Task: estimate the the study of a defect (r2SCAN, against HSE06's band edges) result for interstitial Mg in Al2CO (space group R-3m).
Answer: defect's formation energy in mid-gap, under the growth that favours it 4.40 eV and interstitial's formation energy in mid-gap, from its element 3.70 eV

Task: estimate the r²SCAN result for Cu₇Ag (space group Fm-3m, #225).
Answer: mean phonon frequency (Cu) 158 cm-1 and mean phonon frequency (Ag) 157 cm-1

Q: What does r²SCAN give for NiPdAu (space group P4/nmm, #129)?
A: The interband ε2 (3 eV) is 9.5 and the interband ε2 (5 eV) is 4.9.

Task: estimate the r²SCAN result for AlNb3O6 (space group R-3c).
Answer: volume 10.9 Å³/atom

Task: estimate the r2SCAN+U result for Ga4Cr2O9 (space group P-3c1).
Answer: vibrational free energy (50 K) 74 meV/atom, vibrational free energy (100 K) 74 meV/atom, vibrational free energy (200 K) 68 meV/atom, vibrational free energy (298 K) 55 meV/atom, vibrational free energy (600 K) -17 meV/atom and vibrational free energy (1000 K) -168 meV/atom

Task: estimate the HSE result for amorphous Si₀.₄₁Sc₀.₂₂Ta₀.₂₁La₀.₁₆O₁.₆₆₈N₀.₁₆₅ (remark: a learned potential made the glass).
Answer: calculated gap with tail states 4.439 eV

Task: estimate the r²SCAN result for Li₃Ti₄O₈ (space group Pmm2, #25).
Answer: largest atomic moment 0.32 μB, magnetisation 0.01 T, size of the spin polarisation at Fermi level 1 % and lead of parallel spins over the best other order -4 meV per magnetic atom

Task: estimate the RPA, on RPBE's structures result for Mo₂Pd(001) (space group C2/m, #12) (sites: 1).
Answer: adsorption energy of F in the RPA 0.25 eV

Task: estimate the r2SCAN+rVV10 result for AuInS₂ (space group P2₁, #4).
Answer: electron mass (at 2° from a) 0.28 m_e, electron mass (along b) 0.47 m_e and electron mass (at 2° from the normal to the ab plane) 10 m_e

Q: What does GGA-PBEsol give for K₃SbBr₆ (space group Fm-3m, #225)?
A: The energy of formation is -1.36 eV/atom.

Task: estimate the HSE result for Sc₂GeP (space group Cmcm, #63).
Answer: net moment 0.00 μB/atom

Task: estimate the r²SCAN result for Sr₃Hf₂ZrAs₆ (space group C2/m, #12).
Answer: states at Fermi level with spin-orbit coupling 0.11 per eV per atom

Task: estimate the r²SCAN result for MnAl3 (space group P42/mnm).
Answer: net moment 0.00 μB/atom

Task: estimate the r²SCAN result for RbTbP₄O₁₂ (space group P2₁/c, #14).
Answer: energy of formation -2.68 eV/atom

Task: estimate the r2SCAN with spin–orbit coupling result for SnIrS (space group P21/c) (remark: The undoped crystal's own electrons and holes change the coefficient by 10 μV/K or more up to 10¹⁹ per cm³ at 600 K and up to 10¹⁹ at 900 K, and the second set's often at heavier doping and lower temperature too. Those values hang on the gap, and on giving electrons and holes the same relaxation time. r2SCAN usually makes a gap too narrow. HSE06 gives these bands a gap of 0.70 eV).
Answer: undoped carriers of each sign (300 K) 3e+16 per cm³, undoped carriers of each sign (600 K) 2.4e+18 per cm³ and undoped carriers of each sign (900 K) 1.5e+19 per cm³

Task: estimate the r²SCAN result for FeSi (space group Pm-3m, #221).
Answer: volume 10.1 Å³/atom

Task: estimate the r²SCAN result for Zr₆FeCo₅ (space group Cmmm, #65).
Answer: states at the Fermi level per eV per atom of its element (Zr 4d) 0.60, states at the Fermi level per eV per atom of its element (Fe 3d) 0.34 and states at the Fermi level per eV per atom of its element (Co 3d) 0.20

Task: estimate the r2SCAN+D3(BJ)-ATM result for an Al-for-Mo substitution (Al_Mo) in a sheet of MoTe₂ (substituted fraction x = 1/12).
Answer: substitution energy 2.12 eV

Task: estimate the r²SCAN result for a neutral O vacancy (V_O) in Al₂WO₆ (space group P4₂/mnm, #136) (Wyckoff position 8j (0.3, 0.3, 0.33), O-rich limit).
Answer: unrelaxed formation energy 6.65 eV and change of net moment 1.9 μB

Task: estimate the r²SCAN result for MnNi₆Rh₅ (space group Immm, #71).
Answer: nearest neighbours (Ni–Rh) 2.58 Å and nearest neighbours (Mn–Ni) 2.59 Å

Q: What does r²SCAN give for the (3-2-12) surface of PbGe51 (space group R3) (remark: may be polar)?
A: The surface energy is 1.12 J/m2.

Task: estimate the r²SCAN result for Y₂Co₃Al₁₄ (space group P6₃/mmc, #194).
Answer: mean Bader charge (Y) 1.53 e, mean Bader charge (Co) -4.04 e and mean Bader charge (Al) 0.65 e

Q: What does r²SCAN give for Cu₄TiSe₄(112) (space group I-42m, #121) (outermost layer Ti, subsurface 4 Se and, on the other side, outermost layer 4 Cu, subsurface 4 Se)?
A: The mean surface energy is 0.51 J/m², the empty surface states below conduction bottom is 0.79 eV and the mean tensile surface stress averaged over directions is -0.1 N/m.

Q: What does r2SCAN+U shifted to the HSE06 gap give for CaCoO₃ (space group P-1, #2)?
A: The refractive index at long wavelengths is 2.38, the electronic permittivity is 5.68, the refractive index at 589 nm is 2.58, the birefringence at long wavelengths is 0.324, the birefringence at 589 nm is 0.393 and the Abbe number is 8.2.